PBEsol predicts that Y<sub>5</sub>Bi<sub>4</sub>Te (I4/m) has a conventional cell volume of 598.2 Å³ and a number of formula units Z of 2.
r2SCAN+rVV10 gives Cs<sub>3</sub>Bi<sub>2</sub>NpSe<sub>6</sub> (C2/m) a unit cell volume (Z = 2) of 809.0 Å³.
r2SCAN predicts that MnCo6Al5 (P-3m1) has a unit cell volume (Z = 1) of 136.7 Å³.
r2SCAN predicts that ordered Al<sub>0.75</sub>In<sub>0.25</sub>Se (Pm-3m) has a unit cell volume (8 atoms) of 172.9 Å³.
r2SCAN gives Ti<sub>12</sub>Zn<sub>3</sub>Sb (Pmmm) a conventional cell volume of 264.2 Å³ and a number of atoms in the cell of 16.
r2SCAN predicts that Y<sub>2</sub>PdAl<sub>6</sub> (P-3m1) has a unit-cell volume of 170.5 Å³ and a number of formula units Z of 1.
r2SCAN+rVV10 gives 1T-hafnium diselenide (P-3m1) a unit cell volume (3 atoms) of 75.63 Å³ and a volume per atom of 25.21 Å³.
EAM (force field) predicts that PdPt3Al8 (Pm-3m) has a unit cell volume of 205.5 Å³, a number of atoms in the cell of 12 and a volume per atom of 17.12 Å³.
PBE gives SrZn<sub>2</sub>N<sub>2</sub> (P-3m1) a unit cell volume of 69.38 Å³ and a number of formula units Z of 1.
r2SCAN predicts that TlNb3O8 (Pmmn) has a cell volume V of 384.5 Å³, a number of atoms in the cell of 24 and a volume per atom of 16.02 Å³.
OFR2 predicts that Ba3OS2 (P-3m1) has a unit cell volume (Z = 1) of 165.7 Å³ and a volume per atom of 27.62 Å³.
r2SCAN predicts that K2Mg2Al2(OH)F11 (P212121) has a volume of the unit cell of 1014 Å³, a number of formula units Z of 4 and a volume per atom of 13.34 Å³.
r2SCAN predicts that BaAgCuZn (R3m) has a unit cell volume (hexagonal axes) of 292.8 Å³ and a number of atoms in the cell of 12.
r2SCAN-L gives scandium(III) selenide (C2/m) a cell volume of 480.6 Å³ and a number of atoms in the cell of 20.
r2SCAN+D4 predicts that (BF<sub>3</sub>)(SeOF<sub>2</sub>)(CF<sub>4</sub>)<sub>2</sub> (P1) has a unit cell volume (Z = 1) of 260.1 Å³.
r2SCAN predicts that Hf<sub>3</sub>ZrCN<sub>3</sub> (P3m1) has a unit cell volume of 95.71 Å³ and a number of formula units Z of 1.